Simulation summary

| crystal | symmetry | case | theory | remark | result |
|---|---|---|---|---|---|
| Rb<sub>2</sub>Sb<sub>4</sub>S<sub>7</sub> | P-1 | - | r2SCAN+rVV10 | - | average QTAIM atomic volume of Rb 28.2 Å³; average QTAIM atomic volume of Sb 24.7 Å³; average QTAIM atomic volume of S 31.8 Å³ |
| In<sub>3</sub>GaAs<sub>2</sub>Sb<sub>2</sub> | Pmm2 | (001) in-plane biaxial strain of -1.5% | HSE06 | - | theoretical E<sub>g</sub> (direct) 0.185 eV |
| amorphous Zn40B24Ge18Si18 oxide | - | - | r2SCAN+rVV10 | a learned potential made the glass | mean Born effective charge of boron 2.25 e; mean Born effective charge of germanium 3.32 e; mean Born effective charge of oxygen -1.74 e; mean Born effective charge of silicon 3.26 e; mean Born effective charge of zinc 2.12 e |
| Na<sub>2</sub>CuH<sub>3</sub> | Cmce | Mg<sub>Cu</sub>, in equilibrium with the host's decomposition products | r2SCAN with HSE06 band edges | - | defect formation energy at mid-gap 1.10 eV |
| Pb<sub>2</sub>FeBiO<sub>6</sub> | C2/m | - | HSE06 | not the ground state | magnetic moment per atom 0.3 μB per atom |
| Sc<sub>2</sub>V<sub>3</sub>O<sub>8</sub> | P-1 | (010) surface plane, top layer O, then O and ScV | r2SCAN+U | - | occupied surface-state energy relative to the VBM 0.24 eV; tensile surface stress τ averaged over in-plane directions 1.5 N/m |
| YZrAs | P4/nmm | (100) surface, 10.2 Å film | HSE06 | - | theoretical electronic band gap 0.0 eV |
| Cs<sub>3</sub>BaCa<sub>2</sub>Cl<sub>9</sub> | P-3m1 | - | r2SCAN+rVV10 | - | CBM effective mass 0.45 m_e |
| Sc<sub>12</sub>Ir<sub>3</sub>Br<sub>16</sub> | P-1 | - | r2SCAN+rVV10 | - | bulk modulus −V(∂P/∂V) 14.2 GPa |
| Ti6C2N | P42/mnm | - | r²SCAN | - | partial DOS of Ti 3d states at E<sub>F</sub> per eV and Ti atom 0.78; partial DOS of C 2p states at E<sub>F</sub> per eV and C atom 0.059; partial DOS of N 2p states at E<sub>F</sub> per eV and N atom 0.037 |
| PtPd<sub>6</sub>Cu | P4/mmm | neutral V<sub>Cu</sub>, 32-atom cell, μ<sub>i</sub> = μ<sub>i</sub>(pure element) | PBEsol | - | formation enthalpy 1.7 eV |
| Sr<sub>5</sub>Sn<sub>2</sub>Bi | I4/mcm | - | r²SCAN | - | rigidity modulus 22.4 GPa; modulus of elasticity in tension 53.8 GPa; ν 0.20; crystal density 4.87 g cm⁻³; bulk modulus −V(∂P/∂V) 29.2 GPa; A^U 0.29 |